Computed values

Calculations on orthorhombic Ba2CrSe4 (Pnma, no. 62) with r²SCAN+rVV10 yield a net spin moment of 0.29 μ_B/atom. With r²SCAN, we obtain for monoclinic ZrTiMn11 (Cm, no. 8) a mean Bader basin volume V_Bader of Zr of 16.4 Å³, a mean Bader basin volume V_Bader of Ti of 12.0 Å³ and a mean Bader basin volume V_Bader of Mn of 15.4 Å³. Calculations on trigonal YbGeTeO6 (P312, no. 149) with r²SCAN yield an abs(m_spin) on Yb (SOC) of 0.20 μ_B. With r²SCAN+rVV10, we obtain for orthorhombic SO2 (Aea2, no. 41) a bulk modulus K of 12 GPa. With r²SCAN with spin–orbit coupling, we obtain for Ba(OH)I (Pnma) a valence-band spin-splitting energy of 0.00 meV, a spin-splitting parameter α of the valence band of 0.00 eV Å, a spin-orbit-induced spin splitting in the conduction band of 0.00 meV and a spin-splitting strength α in the conduction band of 0.00 eV Å. With r²SCAN, we obtain for monoclinic Na3LiNp2N6 (C2/m, no. 12) a crystal binding energy relative to isolated atoms of 4.31 eV/atom, a density ρ of 6.48 g/cm³ and a ΔHf (incl. SOC) of -0.837 eV/atom. Calculations on Va_Ge in tetragonal AgCuHgGeS4 (I-4, no. 82) (under the most favorable growth conditions for the defect) with r²SCAN with HSE06 band edges (remark: further charges may be stable) yield a defect formation energy of the -4 charge state for EF at the valence band edge of 7.81 eV. Calculations on tetragonal ZnAlSn (P4/nmm, no. 129) with r²SCAN yield a DOS at EF with SOC of 0.39 per eV per atom.